- Cr2Ta2O11 [R-3m]: r²SCAN+rVV10 E_f -2.38 eV/atom
- VLa₂O₅ [P2₁2₁2₁, no. 19]: r²SCAN+U E_f -3.35 eV/atom
- TeS₂ [P2₁2₁2, no. 18]: r²SCAN+rVV10 E_f 0.05 eV/atom
- Cs2HfSeS2 [Cmcm]: r²SCAN+rVV10 E_f -1.75 eV/atom
- NiAs-type NbS [P6₃/mmc, no. 194]: r²SCAN E_f -1.07 eV/atom
- In₂AgPt₂ [P4/mbm, no. 127]: r²SCAN E_f -0.42 eV/atom
- Ga₅Ir₄P [Pna2₁, no. 33]: PBEsol E_f -0.46 eV/atom
- FeReY [Imma, no. 74]: r²SCAN E_f -0.06 eV/atom
- Pb₃O₂Br₂ [C2/m, no. 12]: HSE06 (remark: doubtful: it includes the strain energy of another functional's geometry) E_f -0.97 eV/atom; vs experimental value: Pb3O2Br2 (Pnma): formation enthalpy = -738.06 kJ/mol
- Al₄As₃Bi [P4̄3m, no. 215]: PBEsol E_f -0.25 eV/atom
- NaNO₂ [C2, no. 5]: GAM E_f -0.79 eV/atom; vs experimental value: NaNO2 (rhombic, Imm2): formation enthalpy = -359 kJ/mol (298 K)
- chalcopyrite SnCdAs₂: PBEsol E_f -0.09 eV/atom; vs experimental value: formation enthalpy = -60.7 kJ/mol
- YFrSe₄ [P4/nbm, no. 125]: r²SCAN+rVV10 E_f -1.36 eV/atom
- YPS4 [P21/c]: r²SCAN+rVV10 E_f -1.22 eV/atom
- C₁₃H₂₀N₂O [P1̄, no. 2]: r²SCAN+rVV10 E_f -0.17 eV/atom
- Ni₁₅Ti₄Sb [P4/mmm, no. 123]: r²SCAN E_f -0.38 eV/atom
- Mg₂GeS₃ [P3̄m1, no. 164]: HSE06+D3 E_f -1.19 eV/atom
- PdRb₂Te [Cmcm, no. 63]: HSE06 E_f -0.83 eV/atom
- CsAuN₁₂ [C2/c, no. 15]: r²SCAN E_f 0.49 eV/atom
- La6SbP2Se3 [C2/m]: r²SCAN+rVV10 E_f -2.03 eV/atom
- MgCr₂Sb₂P₄O₁₆ [P1̄, no. 2]: r²SCAN+U E_f -2.26 eV/atom
- NiAs₂O₆ [P3̄1m, no. 162]: r²SCAN+U E_f -1.42 eV/atom
- AlFe₃SiGe [Pmma, no. 51], superlattice with 2/2 periodicity: r²SCAN E_f -0.08 eV/atom
- NaHgScCl6 [P-31c]: r²SCAN+rVV10 E_f -1.86 eV/atom
- Ta₂Ir₂Ba₃KO₁₂ [Pn3̄m, no. 224]: PBEsol E_f -2.37 eV/atom
- MoNbN₂ [P6̄m2, no. 187]: optB88-vdW E_f -0.92 eV/atom
- Lu₂SrBaSe₆ [Cm, no. 8]: MACE-MPA-0+D3(BJ) (machine-learned potential) E_f -1.71 eV/atom
- SnGa₃Pd₄Sr₂ [P4̄m2, no. 115]: r²SCAN E_f -0.74 eV/atom
- IrAg2CuAl4 [P3m1]: vdW-DF-cx (remark: doubtful: it includes the strain energy of another functional's geometry) E_f -0.28 eV/atom
- InAg₆Ni₃Sb [Cm, no. 8]: HSE06 E_f 0.11 eV/atom
- AlPt₂Ca [P4/mmm, no. 123]: SevenNet-l3i5 (machine-learned potential) E_f -0.97 eV/atom
- orthorhombic RhHoO₃: r²SCAN E_f -2.49 eV/atom